DFT results

Task: estimate the r²SCAN+rVV10 result for rhombohedral KOsBr6 (R-3m, no. 166).
Answer: net magnetic moment 0.0 μB/atom

Q: What does r2SCAN give for orthorhombic La2ZrCo (Pnma, no. 62)?
A: The net magnetic moment is 0.0 μB/atom.